Formula; Symmetry; Case; Functional; Remark; Result
NaLiZnP₂O₇; C222₁; -; r2SCAN; -; distance to the next valence band 0.01 eV
Bi₀.₅Sb₀.₅; R3̄m; substitutionally disordered alloy; r2SCAN+rVV10; -; "mixing energy 4.5 meV/atom; interaction parameter 0.018 eV per shared site; density 8.25 g/cm³; volume above Vegard's law 0.8 %"
MnCu₄Al; Cmmm; -; r2SCAN; -; "plasma frequency 6.69 eV; rms Fermi velocity 9.00 ×10⁵ m/s; resistivity times mean free path 10.5 ×10⁻¹⁶ Ω m²; lowest plasma frequency 6.04 eV; highest plasma frequency 7.05 eV; resistivity times mean free path along best axis 9.26 ×10⁻¹⁶ Ω m²"
AlSnSbO6; P-31c; W on Sb's site; r2SCAN with HSE06 band edges; further charges may be stable; emission width at 300 K (hole capture at charge 0) 0.62 eV
KYFeCl₆; C2; -; HSE06; -; computed band gap 3.75 eV
Fr₂FeF₆; I4/mmm; -; r2SCAN+U; -; "other spins edge below the valence band top 1.16 eV; other spins edge above the conduction band bottom 1.79 eV"
palladium monotelluride; P6₃mc; -; PET-OMAD-S (machine-learned potential); doubtful: it relaxed to a cell whose proportions differ from the given one's by over 8%; energy relative to the P63/mmc structure 274.2 meV/atom
Mn₂NiPt₉; P3̄m1; -; PBEsol+DMFT; -; "largest lasting moment of a d shell in the paramagnet 3.895 μB; largest instantaneous moment of a d shell 4.010 μB"
Pt₃Zn₂Ga; P3̄m1; -; r2SCAN; -; "plasma frequency 7.48 eV; rms Fermi velocity 8.74 ×10⁵ m/s; resistivity times mean free path 8.10 ×10⁻¹⁶ Ω m²; lowest plasma frequency 7.27 eV; highest plasma frequency 7.58 eV; resistivity times mean free path along best axis 7.83 ×10⁻¹⁶ Ω m²"
Ag₅In₁₂Sn(103); I422; -; r2SCAN; -; surface energy 0.52 J/m2
In₂AlTeSe₂; Cm; -3% isotropic strain within the (001) plane; HSE06+D3; -; "lattice constant a 20.33 Å; lattice constant b 3.905 Å; lattice constant c 9.165 Å; density 5.125 g/cm³; mean distance to the nearest neighbour 2.585 Å; shortest distance from In to its first shell of neighbours 2.590 Å"
CuAg4; I4/mmm; -; r2SCAN; -; "nearest neighbours (Cu–Ag) 2.69 Å; nearest neighbours (Ag–Ag) 2.86 Å"